DFT results

compound & space group & theory & average volume per atom [Å^3/atom] \\
\hline
Ti$_2$NSb & P6$_3$/mmc & LDA & 14 \\
MgLaAlO$_4$ & Aem2 & PBEsol & 13 \\
TaCo$_4$ & I4/m & PBEsol & 11 \\
W$_3$MoTe$_2$Se$_6$ & P$\bar{6}$m2 & r²SCAN+rVV10 & 22 \\